Simulation summary

Q: What does DFT-r2SCAN give for monoclinic CoNi3Si4 in P21/m, monoclinic?
A: The unit cell volume (16 atoms) is 188.8 Å³ and the volume per atom is 11.80 Å³.

Q: What does SCAN give for half-Heusler TaPtGa?
A: The unit cell volume (Z = 4) is 211.9 Å³ and the volume per atom is 17.66 Å³.

Task: estimate the DFT-r2SCAN result for Nb5Ru in Cmmm.
Answer: unit cell volume (12 atoms) 205.2 Å³

Task: estimate the PET-OMat-S (machine-learned potential) result for U3Si in I4/mcm.
Answer: volume of the conventional unit cell 305.5 Å³ and number of formula units Z 4

Q: What does PET-OMAD-S (machine-learned potential) give for Al6N2P2SbAs in P1?
A: The cell volume is 212.9 Å³ and the number of atoms in the cell is 12.

Q: What does DFT-PBEsol give for orthorhombic PbZn3S2Se2 in Cmm2, orthorhombic?
A: The unit cell volume is 370.3 Å³ and the number of formula units Z is 2.

Q: What does DFT-PBEsol give for monoclinic In2AlBN4 in Pm, monoclinic?
A: The unit cell volume (8 atoms) is 90.94 Å³.

Task: estimate the DFT-PBEsol result for orthorhombic Nb2VRh in Ama2, orthorhombic.
Answer: volume of the conventional unit cell (Z = 4) 248.7 Å³ and volume per atom 15.54 Å³

Task: estimate the r2SCAN+rVV10 result for hexagonal RbKTe2 in P-62m, hexagonal.
Answer: volume of the conventional unit cell 532.8 Å³ and number of formula units Z 3

Task: estimate the r2SCAN+rVV10 result for orthorhombic YInIr2O7 in Imma, orthorhombic.
Answer: cell volume 507.4 Å³ and number of atoms in the cell 44

Q: What does DFT-r2SCAN give for tetragonal Sc2PtAl in P4/mmm, tetragonal?
A: The unit cell volume is 73.64 Å³ and the number of formula units Z is 1.

Task: estimate the DFT-r2SCAN result for trigonal NaCaYF6 in P3, trigonal.
Answer: unit cell volume 108.8 Å³, number of formula units Z 1 and volume per atom 12.09 Å³

Task: estimate the PET-OMAD-S (machine-learned potential) result for cubic BaF2 in Fm-3m.
Answer: unit cell volume (12 atoms) 233.4 Å³

Task: estimate the rev-vdW-DF2 result for trigonal Sn2Ge3Si3 in P3m1, trigonal.
Answer: unit cell volume 201.0 Å³ and number of formula units Z 1

Q: What does r2SCAN+U+rVV10 give for FeWCl6 in P2?
A: The volume of the conventional unit cell is 361.6 Å³ and the number of formula units Z is 2.

Q: What does DFT-PBEsol give for sylvanite AgAuTe4?
A: The volume of the unit cell (12 atoms) is 321.8 Å³.

Task: estimate the r2SCAN+D3(BJ)-ATM result for trigonal WNbS3Se in P3m1, trigonal.
Answer: unit-cell volume (6 atoms) 117.0 Å³ and volume per atom 19.51 Å³

Q: What does PBE+D3(BJ) give for ZnTe in F-43m?
A: The conventional cell volume (Z = 4) is 223.6 Å³.

Q: What does DFT-r2SCAN give for hexagonal ErNi2Al in P63/mmc, hexagonal?
A: The unit cell volume is 127.5 Å³, the number of atoms in the cell is 8 and the volume per atom is 15.94 Å³.

Q: What does DFT-PBE give for tetragonal VPdGe in P4/nmm, tetragonal?
A: The cell volume V (Z = 2) is 91.16 Å³.

Q: What does DFT-r2SCAN give for orthorhombic In2CrPuO8 in Cmmm, orthorhombic?
A: The unit cell volume is 295.4 Å³ and the number of formula units Z is 2.

Q: What does DFT-r2SCAN give for tetragonal Mo2RuNi in I4/mmm, tetragonal?
A: The cell volume (8 atoms) is 109.9 Å³.

Task: estimate the DFT-r2SCAN result for orthorhombic LiAgTe in Cmme, orthorhombic.
Answer: cell volume V (12 atoms) 324.3 Å³

Task: estimate the DFT-HSE06 result for Rb2Sb2STe2Se in P1.
Answer: unit-cell volume 329.5 Å³ and number of formula units Z 1

Q: What does SCAN give for Ga3Al in P4/mmm?
A: The cell volume is 67.99 Å³, the number of formula units Z is 1 and the volume per atom is 17.00 Å³.

Q: What does r2SCANh give for rhombohedral Ga15BAs12P4 in R3m, rhombohedral?
A: The volume of the unit cell (hexagonal axes, Z = 3) is 2044 Å³.

Q: What does TPSS give for trigonal YScInN3 in P3m1, trigonal?
A: The unit cell volume is 77.93 Å³, the number of formula units Z is 1 and the volume per atom is 12.99 Å³.

Q: What does DFT-r2SCAN give for vacancy-ordered double perovskite Cs2SnCl6?
A: The unit cell volume (36 atoms) is 1144 Å³.

Q: What does DFT-r2SCAN give for cubic CaLaRu2O6 in Fm-3m, cubic?
A: The unit cell volume is 484.4 Å³ and the number of atoms in the cell is 40.

Task: estimate the r2SCAN+rVV10 result for hexagonal RhNiP in P-62m, hexagonal.
Answer: unit cell volume (9 atoms) 105.6 Å³

Task: estimate the bond-order (force field) result for monoclinic Cd3SeTe2 in C2, monoclinic (remark: doubtful: it relaxed to a cell whose proportions differ from the given one's by over 8%).
Answer: cell volume V (Z = 2) 339.1 Å³

Q: What does PBE+D3 give for rhombohedral Sb2Se3 in R-3m?
A: The volume of the conventional unit cell (hexagonal axes, 15 atoms) is 410.2 Å³ and the volume per atom is 27.34 Å³.